CaY2Sc in P4/mmm
functional: DFT (r2SCAN)
imaginary part of the interband dielectric function at 0.5 eV: 23
imaginary part of the interband dielectric function at 0.75 eV: 40
imaginary part of the interband dielectric function at 1 eV: 42
imaginary part of the interband dielectric function at 1.25 eV: 32
imaginary part of the interband dielectric function at 1.5 eV: 23
imaginary part of the interband dielectric function at 2 eV: 14